Simulation summary

formula, space group, method, colour CIELAB (L*), colour CIELAB (a*), colour CIELAB (b*), colour CIELAB (C*)
Sr-Pt-In compound SrPtIn2, Cmcm, DFT (r2SCAN), 76, 3, -4, 5
Nb3Cu2N, P4132, DFT (r2SCAN), 79, 2, -1, 2
Zr-Ag-Bi compound Zr6AgBi2, P-62m, DFT (r2SCAN), 77, 0.00, 5, 5
Ag-Zn-Ga compound AgZn4Ga, C2/m, DFT (r2SCAN), 91, 0.00, 0.00, 1
cerium silver antimonide (CeAgSb2), P4/nmm, r²SCAN+rVV10, 74, 1, 0.00, 1
ordered La2AsSe0.75S0.25, R-3m, r²SCAN+rVV10, 57, -10, -5, 11
Sr-Ca-Au compound Sr2CaAu2, P4/mbm, DFT (r2SCAN), 86, 1, 5, 5
Y3Te2Se2, C2/m, r²SCAN+rVV10, 56, -6, -9, 11
yttrium zinc germanide (YZnGe), P-6m2, DFT (r2SCAN), 75, 0.00, 6, 6
YNi4Sn2, I4/mcm, DFT (r2SCAN), 74, 1, 3, 4
La-Al compound La2Al17, R-3m, DFT (r2SCAN), 92, -1, 2, 2
zirconium osmium carbide (Zr4Os2C), Fd-3m, DFT (r2SCAN), 80, 0.00, 6, 6
Zr-Ru-Al compound Zr5Ru6Al, Immm, DFT (r2SCAN), 75, 2, -1, 2
yttrium platinum telluride (Y5PtTe4), I4/mmm, r²SCAN+rVV10, 54, 1, -12, 12
Nb-Cr-Ru compound Nb6CrRu5, Cmmm, DFT (r2SCAN), 82, -2, 1, 3
Rh-Pt compound RhPt3, Pm-3m, DFT (r2SCAN), 89, 0.00, 2, 2
Fe-Ni-Pt compound FeNi4Pt, Cmmm, DFT (r2SCAN), 86, -1, 2, 2
Sc-Rh-Pt-Au compound ScRhPtAu, Pmmm, DFT (r2SCAN), 82, -3, -1, 3
europium rhodium silicide (EuRh6Si4), P-6m2, DFT (r2SCAN), 78, -2, 5, 5
Mg-Rh-Zn compound MgRhZn, Amm2, DFT (r2SCAN), 79, 1, 6, 6
Mg-Fe-Rh compound MgFeRh2, P4/mmm, DFT (r2SCAN), 80, -2, -2, 3
Pd-Au-Bi compound PdAu2Bi, F-43m, DFT (r2SCAN), 86, -8, 11, 14
strontium silver silicide (SrAg4Si2), Cmmm, DFT (r2SCAN), 77, 0.00, 2, 2
Fe-Co-Rh compound Fe3Co4Rh, P4/mmm, DFT (r2SCAN), 80, 2, 2, 3
Ag2Pd14Te9, I4/m, DFT (r2SCAN), 80, 1, 9, 9
strontium holmium rhenium oxide (Sr2HoReO6), Fm-3m, DFT (r2SCAN), 39, -1, -6, 7
lanthanum nickel palladium antimonide (LaNiPdSb2), P4/nmm, DFT (r2SCAN), 74, 1, 4, 5
Sr-Rh-Pd-Ga compound Sr2RhPdGa4, Amm2, DFT (r2SCAN), 78, 6, 14, 16
Ca-Ag-Ga compound Ca2Ag5Ga2, P4/mmm, DFT (r2SCAN), 88, -1, 5, 5
Sc-Os-Ga compound Sc4OsGa3, P4/mmm, DFT (r2SCAN), 80, 0.00, 0.00, 0.00
strontium palladium boride (Sr3Pd7B2), R-3m, DFT (r2SCAN), 76, 0.00, 2, 2
Y-Ni-Zn compound YNiZn2, Cmcm, DFT (r2SCAN), 78, -1, -5, 5